Computed values

Compound & Symmetry & System & Method & Result \\
\hline
KAg2BiCl6 & R3 & - & r2SCAN+rVV10 & Bi 6p PDOS per atom integrated over occupied states 1.8; Cl 3p PDOS per atom integrated over occupied states 5.6; occupied Cl 3p band centre relative to the VBM -2.90 eV \\
MnCo2Ga4 & R-3m & double counting: fixed, bands: pbesol, kelvin: 600 & PBEsol+DMFT at 600 K with a fixed double counting, paramagnetic & paramagnetic DMFT band gap 0.0 eV; largest dynamically screened local magnetic moment along a single axis in the paramagnetic phase (DMFT) 2.87 μB; largest DMFT instantaneous local moment m$_{inst}$ along the spin quantisation axis 3.15 μB \\